formula  space group  theory  result  measured
ZrSb  P6<sub>3</sub>/mmc, no. 194  GGA-PBE  calculated density 6.92 g/cc; cohesive energy 5.10 eV atom⁻¹; DOS at E<sub>F</sub> 0.75 per eV per atom  -
Zn(OH)<sub>2</sub> (zinc(II) hydroxide)  Cm, no. 8  r2SCAN+rVV10  calculated density 4.25 g/cc; decomposition energy (negative if stable) 5 meV per atom; cohesive energy 3.71 eV atom⁻¹  Zn(OH)2 (P212121): density = 3.082 g/cm³
GaAsO<sub>4</sub> (gallium orthoarsenate)  P2<sub>1</sub>/c, no. 14  r2SCAN+rVV10  calculated density 6.13 g/cc; decomposition energy (negative if stable) -63 meV per atom; cohesive energy 4.62 eV atom⁻¹  GaAsO4 (hexagonal, P3121): density = 4.2 g/cm³ (calculated from X-ray cell)
SnBaRb<sub>2</sub>Po<sub>4</sub>  I-42m, no. 121  r2SCAN+rVV10  calculated density 6.34 g/cc; decomposition energy (negative if stable) 14 meV per atom; cohesive energy 3.11 eV atom⁻¹  -
MoCsO<sub>2</sub>F<sub>3</sub>  Imma, no. 74  GGA-PBE  calculated density 3.81 g/cc; decomposition energy (negative if stable) -86 meV per atom; cohesive energy 4.92 eV atom⁻¹  MoCsO2F3 (phase not stated): density = 4.19 g/cm³ (powder, direct density measurement)
Cs2CoO3  C2/m  r2SCAN+rVV10  calculated density 4.81 g/cc; cohesive energy 4.01 eV atom⁻¹  -
TiO<sub>2</sub> (titania)  Pnma, no. 62  r2SCAN meta-GGA  calculated density 2.652 g/cc; mean nearest-neighbour distance 1.830 angstrom; a 5.920 angstrom; b-axis length 3.732 angstrom; cell parameter along the c axis 9.056 angstrom; shortest Ti nearest-neighbor distance 1.774 angstrom  TiO2 (phase not stated): density = 4.2 g/cm³ (300 K)
CsI<sub>3</sub> (cesium triiodide)  Cmcm, no. 63  GGA-PBE  calculated density 3.33 g/cc; decomposition energy (negative if stable) 20 meV per atom; cohesive energy 1.99 eV atom⁻¹  CsI3 (Pnma): density = 4.47 g/cm³